formula & space group & functional & isochoric heat capacity C$_{V}$ at T = 50 K [J/(mol K)] & isochoric heat capacity C$_{V}$ at T = 100 K [J/(mol K)] & isochoric heat capacity C$_{V}$ at T = 200 K [J/(mol K)] & isochoric heat capacity C$_{V}$ at T = 298 K [J/(mol K)] & isochoric heat capacity C$_{V}$ at T = 600 K [J/(mol K)] & isochoric heat capacity C$_{V}$ at T = 1000 K [J/(mol K)] \\
\hline
skutterudite Pt$_{4}$BaGe$_{12}$ & - & r2SCAN & 156 & 304 & 388 & 406 & 420 & 422 \\
LiAl(CN2)2 & Pbcn & r2SCAN & 8.0 & 37.6 & 93.6 & 124.0 & 162.4 & 180.8 \\
TaCuF$_{6}$ & No. 148 & r2SCAN & 56.8 & 102.4 & 148.0 & 169.6 & 190.4 & 196.0 \\
ordered PbZr$_{0.2}$Ti$_{0.8}$O$_{3}$ & No. 35 & r2SCAN & 25.0 & 51.0 & 85.0 & 101.0 & 117.5 & 122.0 \\
Al$_{2}$La$_{2}$GeS$_{8}$ & No. 36 & r2SCAN & 74 & 162 & 251 & 286 & 313 & 320 \\
Zr$_{5}$Ge$_{3}$ & No. 193 & r2SCAN & 46.4 & 123.2 & 174.4 & 188.0 & 196.8 & 198.4 \\
Er$_{2}$(C$_{2}$O$_{4}$)(HPO$_{3}$)$_{2}$·4H$_{2}$O & No. 2 & r2SCAN & 78 & 186 & 321 & 408 & 549 & 630 \\
TaTiC$_{2}$ & No. 123 & r2SCAN & 8.8 & 26.4 & 53.6 & 71.2 & 90.8 & 96.4 \\